Simulation summary

ZnS (P63mc)
functional: r²SCAN
vibrational contribution to the entropy at 50 K: 6.2 J/(mol K)
vibrational contribution to the entropy at 100 K: 18.6 J/(mol K)
vibrational contribution to the entropy at 200 K: 41.6 J/(mol K)
vibrational contribution to the entropy at 298 K: 58.8 J/(mol K)
vibrational contribution to the entropy at 600 K: 91.8 J/(mol K)
vibrational contribution to the entropy at 1000 K: 116.8 J/(mol K)
expt.: ZnS (cubic, F-43m): standard entropy 57.7 J/(mol K) (298 K)

Zr2TiAl (Fm-3m), (110) surface, 4.8 Å film
functional: PBEsol+DMFT
Sommerfeld coefficient: 20.376 mJ/(mol K²)